Task: estimate the DFT-r2SCAN result for Bi4Si3O12 [I-43d] (remark: signs depend on the cell's orientation).
Answer: bare electronic contribution to r41 -0.34 pm/V

Task: estimate the DFT-r2SCAN result for Mg1 O6 Sc2 Sn1 [R3] (remark: signs depend on the cell's orientation).
Answer: bare electronic contribution to r33 0.94 pm/V, bare electronic contribution to r22 -0.09 pm/V, bare electronic contribution to r11 -0.41 pm/V, bare electronic contribution to r13 -0.31 pm/V, bare electronic contribution to r51 -0.33 pm/V and bare electronic contribution to r41 0.00 pm/V

Q: What does DFT-r2SCAN give for ZnTiN2 [I-42d] (remark: signs depend on the cell's orientation)?
A: The bare electronic contribution to r63 is -3.55 pm/V and the bare electronic contribution to r41 is -3.31 pm/V.

Q: What does r2SCAN and r2SCAN+rVV10 give for As1 Ca1 La1 Te1 [R3m] (remark: signs depend on the cell's orientation)?
A: The bare electronic contribution to r13 is 0.32 pm/V, the bare electronic contribution to r51 is 0.35 pm/V, the bare electronic contribution to r33 is 0.86 pm/V and the bare electronic contribution to r22 is -0.12 pm/V.

Task: estimate the DFT-r2SCAN result for Mo2 N6 Sr3 [Imm2] (remark: signs depend on the cell's orientation).
Answer: bare electronic contribution to r51 2.96 pm/V, bare electronic contribution to r13 2.16 pm/V, bare electronic contribution to r33 0.36 pm/V, bare electronic contribution to r23 0.46 pm/V and bare electronic contribution to r42 0.42 pm/V

Q: What does DFT-r2SCAN give for SmBS3 [Pna21] (remark: signs depend on the cell's orientation)?
A: The bare electronic contribution to r42 is -1.97 pm/V, the bare electronic contribution to r23 is -1.96 pm/V, the bare electronic contribution to r33 is 1.73 pm/V, the bare electronic contribution to r51 is 0.43 pm/V and the bare electronic contribution to r13 is 0.46 pm/V.

Q: What does r2SCAN and r2SCAN+rVV10 give for Al4 Cd1 S1 Sb4 [R3m] (remark: signs depend on the cell's orientation)?
A: The bare electronic contribution to r33 is 3.10 pm/V, the bare electronic contribution to r22 is -1.91 pm/V, the bare electronic contribution to r13 is -1.44 pm/V and the bare electronic contribution to r51 is -1.45 pm/V.

Q: What does DFT-r2SCAN give for In2 O6 Ti1 Zn1 [R3] (remark: signs depend on the cell's orientation)?
A: The bare electronic contribution to r33 is 0.57 pm/V, the bare electronic contribution to r13 is 0.44 pm/V, the bare electronic contribution to r51 is 0.49 pm/V, the bare electronic contribution to r11 is -0.84 pm/V, the bare electronic contribution to r22 is 0.34 pm/V and the bare electronic contribution to r41 is 0.00 pm/V.